{"compound": "rhombohedral bismuth", "method": "PBE", "unit cell volume (hexagonal axes, 6 atoms) [Å³]": 221.2}
{"compound": "K2TiS3", "space_group": "Cmc21", "method": "PBE", "unit cell volume (Z = 4) [Å³]": 656.2}
{"compound": "PbP2O7", "space_group": "P212121", "method": "r2SCAN", "unit cell volume (Z = 4) [Å³]": 562.0}
{"compound": "Ni1 Si1 V1", "space_group": "F4̄3m", "method": "MACE-MPA-0 (machine-learned potential)", "unit cell volume [Å³]": 164.6, "number of formula units Z": 4, "volume per atom [Å³]": 13.72}
{"compound": "CuAu-ordered InGaSb₂", "method": "LDA", "unit cell volume [Å³]": 121.4, "number of formula units Z": 1}
{"compound": "Al1 O4 W1", "space_group": "C2/m", "method": "r2SCAN", "unit cell volume [Å³]": 238.4, "number of formula units Z": 4, "volume per atom [Å³]": 9.935}
{"compound": "As2 K2 Ni1", "space_group": "Cmcm", "method": "r2SCAN", "unit cell volume [Å³]": 551.0, "number of formula units Z": 4}
{"compound": "Cl6 Cs1 Pb2 Tl1", "space_group": "R3", "method": "r²SCANh", "unit cell volume (hexagonal axes, 30 atoms) [Å³]": 1044}
{"compound": "As4 Ga3 In1", "space_group": "P3m1", "method": "PBEsol", "unit cell volume [Å³]": 192.2, "number of formula units Z": 1}
{"compound": "F6 Pt1 Sc1", "space_group": "P1̄", "method": "r2SCAN", "unit cell volume [Å³]": 110.7, "number of formula units Z": 1}
{"compound": "Ba2 Ni1 O6 U1", "space_group": "Fm3̄m", "method": "PBEsol", "unit cell volume (Z = 4) [Å³]": 561.7}
{"compound": "Al5 Ir1 Ti4", "space_group": "P4/mmm", "method": "PBEsol", "unit cell volume (Z = 1) [Å³]": 154.3}
{"compound": "Zn2OS", "space_group": "I-42d", "method": "PBEsol", "unit cell volume (Z = 4) [Å³]": 241.8}
{"compound": "Ca2 Cl2 Te5", "space_group": "Cmcm", "method": "rev-vdW-DF2", "unit cell volume (36 atoms) [Å³]": 1050, "volume per atom [Å³]": 29.17}
{"compound": "Ca3Cu2Hg2P4", "space_group": "P-3m1", "method": "vdW-DF2", "unit cell volume [Å³]": 245.4, "number of atoms in the cell": 11, "volume per atom [Å³]": 22.31}
{"compound": "C1 N2 Ti3", "space_group": "P3̄m1", "method": "CHGNet 0.3.0 (machine-learned potential)", "unit cell volume [Å³]": 58.76, "number of formula units Z": 1}
{"compound": "Ca3Ag2Zn", "space_group": "Cmmm", "method": "PET-OMat-S (machine-learned potential)", "unit cell volume (12 atoms) [Å³]": 307.6, "volume per atom [Å³]": 25.63}
{"compound": "Ni2 O7 Y2", "space_group": "Fd3̄m", "method": "r²SCAN+U", "unit cell volume [Å³]": 944.2, "number of atoms in the cell": 88}
{"compound": "Ga4 Y1", "space_group": "P2₁/m", "method": "PBEsol", "unit cell volume (Z = 2) [Å³]": 191.5}
{"compound": "Cu1 La3", "space_group": "Pnma", "method": "PBEsol", "unit cell volume (16 atoms) [Å³]": 469.4, "volume per atom [Å³]": 29.34}
{"compound": "K2HgTe", "space_group": "Fm-3m", "method": "PET-OMat-S+D3(BJ) (machine-learned potential)", "unit cell volume [Å³]": 549.7, "number of formula units Z": 4}
{"compound": "Bi2 Hf3 Pd3 Sb1", "space_group": "P6̄", "method": "r2SCAN", "unit cell volume (9 atoms) [Å³]": 184.3}
{"compound": "In1 P3 Sr3", "space_group": "Pnma", "method": "r2SCAN", "unit cell volume (Z = 4) [Å³]": 777.6}
{"compound": "Sr2Pd3Sn5", "space_group": "Ibam", "method": "r2SCAN", "unit cell volume (40 atoms) [Å³]": 967.2, "volume per atom [Å³]": 24.18}
{"compound": "WS2", "space_group": "P31m", "method": "PBE", "unit cell volume [Å³]": 193.2, "number of atoms in the cell": 9}
{"compound": "Cl2 F1 O1 P1", "space_group": "Pnma", "method": "r²SCAN+rVV10", "unit cell volume (20 atoms) [Å³]": 425.2}
{"compound": "Ga4 Ni3 Pd1 Pt4", "space_group": "Cm", "method": "r2SCAN", "unit cell volume [Å³]": 330.0, "number of atoms in the cell": 24}
{"compound": "N4 P1 Pr1 Zn2", "space_group": "I4̄2m", "method": "r2SCAN", "unit cell volume (16 atoms) [Å³]": 188.2, "volume per atom [Å³]": 11.76}
{"compound": "Au2 Mg1 Y1", "space_group": "P4/mmm", "method": "r2SCAN", "unit cell volume [Å³]": 81.46, "number of formula units Z": 1}
{"compound": "Co1 Cu2 Se4 Si1", "space_group": "Fmm2", "method": "PBEsol", "unit cell volume [Å³]": 639.1, "number of formula units Z": 4}
{"compound": "N3 Sc2 Ti1", "space_group": "P3̄m1", "method": "r2SCAN", "unit cell volume [Å³]": 63.78, "number of formula units Z": 1}
{"compound": "Ge4 Nb3 Ti1 Zr4", "space_group": "I4̄2m", "method": "r2SCAN", "unit cell volume (Z = 2) [Å³]": 444.7}